Computed values

| Compound | Symmetry | System | Method | Remark | Result |
|---|---|---|---|---|---|
| boron nitride | - | Ni_i migration, hexagonal, neutral charge state | r2SCAN | this method missed its lab check | migration energy within the (0 0 1) plane 0.03 eV |
| Ca2SnSiAs4 | I-4 | - | HSE06 | - | theoretical E_gap 1.69 eV |
| TiMoN2 | Amm2, orthorhombic | lattice fixed to that of WMoN2 | PBEsol | - | mean density of states in a window of roughly ±0.2 eV centred on E_F 0.232 states/eV per atom |
| Pt2Rh3Al5 | P4/mmm, tetragonal | - | MACE-MPA-0 (machine-learned potential) | - | Hill-averaged shear modulus G_H 43.71 GPa; Hill-averaged Young's modulus 121.8 GPa; C11 202.6 GPa; C12 179.5 GPa; C13 180.0 GPa; C33 222.6 GPa |
| BaAlSnH | P3m1, trigonal | (11-20) face, 11.4 Å thick film | r²SCAN+rVV10 | - | surface ionization potential (IP) 3.94 eV |
| NaCeS2 | R-3m, rhombohedral | - | r2SCAN | - | mean atoms-in-molecules (AIM) basin volume for Na 9.7 Å³; mean atoms-in-molecules (AIM) basin volume for Ce 20.4 Å³; mean atoms-in-molecules (AIM) basin volume for S 34.8 Å³ |
| Cs2NpB2O7 | C2/c, monoclinic | - | r2SCAN | - | effective electron mass in the b direction 6.2 m_0; conduction-band effective mass along the [101] axis 24 m_0 |
| LiInSi2N4 | Pc, monoclinic | - | HSE06 | - | theoretical E_gap 4.06 eV |
| zinc-blende BeSe | F-43m | - | LDA | - | highest Γ-point phonon frequency of the simulation cell 620.2 cm^-1 |
| P-6m2 GaSe(0001) on Fm-3m CeO2(111) | - | - | r²SCAN+rVV10 with HSE06 band edges | - | VBO (GaSe − CeO2) 1.31 eV; CBO (GaSe − CeO2) -0.39 eV |
| GeAsTe | Pnna, orthorhombic | - | r²SCAN+rVV10 | - | bulk modulus B 22 GPa |
| potassium hexaiodotechnetate | P21/c, monoclinic | T/K = 300 | r²SCAN+rVV10 | - | lattice thermal conductivity κ_L in the a direction 0.27 W m⁻¹ K⁻¹; b-direction phonon thermal conductivity k_ph 0.31 W m⁻¹ K⁻¹; κ_ph ∥ c 0.32 W m⁻¹ K⁻¹ |
| Cs2Co3F8 | C2/m, monoclinic | - | r²SCAN+U | - | μ_0M 0.45 T |
| Sc2S | P-3m1 | +1.2% uniaxial strain along [1-100] | WC | - | min. optical phonon freq. at Γ (imag. as negative) 178.1 cm^-1 |
| FePd6Pt2 | P42/mnm, tetragonal | - | r2SCAN | - | (ρλ)_max (worst transport axis) 11.7 ×10⁻¹⁶ Ω m²; degree of transport spin polarisation 32 % |
| Ca2InIO6 | R3, rhombohedral | - | PBEsol | doubtful | hole effective mass (harmonic mean over directions) 1.974 m_0 |
| V4SiC2As | P-6m2, hexagonal | - | r2SCAN | - | modulus of rigidity (G) 113 GPa; tensile modulus 289 GPa; negative ratio of transverse to axial strain 0.28; calculated density 5.96 g/cm3; bulk modulus 214 GPa; universal anisotropy 0.97 |
| Dy4B6O15 | C2/c | - | r2SCAN | - | mean on-site interatomic force constant (IFC) for Dy 232 N/m; mean on-site interatomic force constant (IFC) for B 503 N/m; mean on-site interatomic force constant (IFC) for O 348 N/m |
| Mg2Zr3Rh3 | P63/mcm, hexagonal | - | r2SCAN | - | ε_1 at 633 nm -0.64; imaginary permittivity ε″ at 633 nm 23 |
| La7Y | Fm-3m, cubic | - | r2SCAN | - | average volume per atom 36.6 A^3/atom |
| Mo2Ru3Si3Ge2 | P2/m | - | r²SCAN+rVV10 | - | mean density of states in a window of roughly ±0.4 eV centred on E_F 0.591 states/eV per atom |
| KZnSb | P-6m2, hexagonal | - | r²SCAN+rVV10 | - | theoretical derivative of the smallest direct gap with respect to ln V -3.30 eV; bulk modulus 26.2 GPa |
| Li2CaCeBr8 | P-1, triclinic | - | r²SCAN+rVV10 | - | average volume per atom 30.8 A^3/atom |
| Mn2Se2S | R-3m, rhombohedral | - | r²SCAN+rVV10 | - | bulk modulus B 42 GPa |